First-principles data

Within a fit to the RPA's screening (on r2SCAN's bands), actinium iodide (P63/mmc) is found to have a screening parameter of 1.12 Å⁻¹.